Q: What does r2SCAN+rVV10 with HSE06 band edges give for Li_Mg in tetragonal ZnMgSe2 [P-4m2, no. 115]?
A: The PL band width W(300 K) for electron capture by the 0 state is 0.38 eV.

Q: What does r2SCAN+rVV10 give for trigonal Sn2PO4 [P-3, no. 147] (remark: the crystal is unstable)?
A: The reaction energy for O2 evolution is 6.04 eV per molecule.